Calculated properties

O6 Pd3 Zn1 (Cmmm), neutral missing palladium atom (VPd) (4-fold site), 40-atom cell, from the pure elements by r2SCAN+D3(BJ) -> defect formation enthalpy ΔH_f 4.00 eV
Ge2 Pd2 Y1 (I4/mmm), neutral missing yttrium atom (VY), Y-rich by r²SCAN -> defect formation enthalpy ΔH_f 4.20 eV
Cd1 Hg1 Se4 Zn2 (P1), neutral cadmium-on-mercury antisite defect (CdHg), 32-atom cell, from the pure elements by LDA (remark: doubtful: it includes the strain energy of another functional's geometry) -> defect formation enthalpy ΔH_f -0.65 eV
In5 Ru1 Y1 (P4/mmm), neutral yttrium self-interstitial (Y_i), 28-atom cell, from the pure elements by vdW-DF3-opt1 (remark: doubtful: it includes the strain energy of another functional's geometry) -> defect formation enthalpy ΔH_f -0.49 eV